Calculated properties

ordered Ga₀.₅Al₀.₅P in P6₃mc, #186
functional: r2SCANh
energy above competing phases: 6 meV/atom

LiV(OH)6 in R3
functional: r2SCAN+U+rVV10
density: 2.56 g/cm³
energy above competing phases: 100 meV/atom

BrK₃O in Pm-3m, #221, in the unit cell of K₃AuO
functional: HSE06@PBE
calculated band gap: 2.41 eV

Co₃IrTa₂ in P-3m1, #164
functional: GGA-PBE
largest atomic moment: 0.82 μB
magnetisation: 0.00 T
size of the spin polarisation at Fermi level: 0.0 %
lead of parallel spins over the best other order: -5 meV per magnetic atom

B₂Ba₃O₁₂Ti₃ in P31m, #157
functional: r2SCAN meta-GGA
static dielectric constant: 27.5

SnGeS2 in Pmn21
functional: r2SCAN+rVV10
net magnetic moment: 0.00 μB per atom

PtSe₄Sn, atomically thin sheet
functional: PET-OMAD-S (machine-learned potential)
remark: without LO-TO splitting
highest zone-center phonon frequency: 232 cm⁻¹

HfFe5 in P63mc
functional: r2SCAN meta-GGA
volume: 13.4 Å³ per atom

As₂Mn₅O₁₂ in R-3, #148
functional: r2SCAN meta-GGA
volume: 10.2 Å³ per atom

Ge₂O₃ in R-3, #148
functional: rev-vdW-DF2
net magnetic moment: 0.00 μB per atom

Pb2SnSe3 in I4/mmm
functional: MACE-MPA-0 (machine-learned potential)
volume: 29.4 Å³ per atom

BeCrF₄ in C2/c, #15
functional: r2SCAN+U+rVV10
volume: 12.6 Å³ per atom